KBiCu2Cl6 [R-3, #148] by r2SCAN shifted to the HSE06 gap + spin-orbit coupling -> computed optical absorption onset relative to E_g 0.07 eV, direct absorption edge (α = 10 μm⁻¹) 2.79 eV, α_direct at λ = 589 nm 0.00 per μm, theoretical maximum power conversion efficiency of a 0.5 μm thick solar cell from direct absorption 8.2 %
UI2Br2 [C2/c, #15] by r2SCAN+rVV10 shifted to the HSE06 gap -> computed optical absorption onset relative to E_g 0.03 eV, direct absorption edge (α = 10 μm⁻¹) 3.06 eV, α_direct at λ = 589 nm 3.1 per μm, theoretical maximum power conversion efficiency of a 0.5 μm thick solar cell from direct absorption 21.8 %
Eu2GeRuO8 [P1, #1] by r2SCAN shifted to the HSE06 gap -> computed optical absorption onset relative to E_g 0.21 eV, direct absorption edge (α = 10 μm⁻¹) 2.42 eV, α_direct at λ = 589 nm 0.00 per μm, theoretical maximum power conversion efficiency of a 0.5 μm thick solar cell from direct absorption 13.2 %
Cs3KCr2Br9 [P-3m1] by r2SCAN+U+rVV10 shifted to the HSE06 gap -> computed optical absorption onset relative to E_g 0.02 eV, direct absorption edge (α = 10 μm⁻¹) 0.61 eV, α_direct at λ = 589 nm 2.7 per μm, theoretical maximum power conversion efficiency of a 0.5 μm thick solar cell from direct absorption 11.8 %
CrSeS [P63mc] by r2SCAN+rVV10 shifted to the HSE06 gap -> computed optical absorption onset relative to E_g 0.17 eV, direct absorption edge (α = 10 μm⁻¹) 0.86 eV, α_direct at λ = 589 nm 23 per μm, theoretical maximum power conversion efficiency of a 0.5 μm thick solar cell from direct absorption 17.0 %
IrTe6Cl3 [R-3c, #167] by r2SCAN+rVV10 shifted to the HSE06 gap -> computed optical absorption onset relative to E_g 0.33 eV, direct absorption edge (α = 10 μm⁻¹) 2.37 eV, α_direct at λ = 589 nm 3.4 per μm, theoretical maximum power conversion efficiency of a 0.5 μm thick solar cell from direct absorption 17.9 %
AgHgAsS3 [Cc] by r2SCAN shifted to the HSE06 gap -> computed optical absorption onset relative to E_g 0.39 eV, direct absorption edge (α = 10 μm⁻¹) 2.85 eV, α_direct at λ = 589 nm 0.00 per μm, theoretical maximum power conversion efficiency of a 0.5 μm thick solar cell from direct absorption 11.5 %
PaMo2O8 [Cm, #8] by r2SCAN shifted to the HSE06 gap -> computed optical absorption onset relative to E_g 0.18 eV, direct absorption edge (α = 10 μm⁻¹) 1.98 eV, α_direct at λ = 589 nm 10 per μm, theoretical maximum power conversion efficiency of a 0.5 μm thick solar cell from direct absorption 24.0 %
KBrF [I4/mmm, #139] by r2SCAN+rVV10 shifted to the HSE06 gap -> computed optical absorption onset relative to E_g 1.47 eV, direct absorption edge (α = 10 μm⁻¹) 4.73 eV, α_direct at λ = 589 nm 0.00 per μm
K4ThSe4 [C2/m] by r2SCAN+rVV10 shifted to the HSE06 gap -> computed optical absorption onset relative to E_g 0.16 eV, direct absorption edge (α = 10 μm⁻¹) 3.48 eV, α_direct at λ = 589 nm 0.00 per μm, theoretical maximum power conversion efficiency of a 0.5 μm thick solar cell from direct absorption 6.5 %
monoclinic nickel diphosphide [C2/c, #15] by r2SCAN shifted to the HSE06 gap -> computed optical absorption onset relative to E_g 0.29 eV, direct absorption edge (α = 10 μm⁻¹) 1.56 eV, α_direct at λ = 589 nm 22 per μm, theoretical maximum power conversion efficiency of a 0.5 μm thick solar cell from direct absorption 24.2 %
LiNbI6 [C2/m, #12] by r2SCAN+rVV10 shifted to the HSE06 gap -> computed optical absorption onset relative to E_g 0.08 eV, direct absorption edge (α = 10 μm⁻¹) 1.35 eV, α_direct at λ = 589 nm 37 per μm, theoretical maximum power conversion efficiency of a 0.5 μm thick solar cell from direct absorption 29.5 %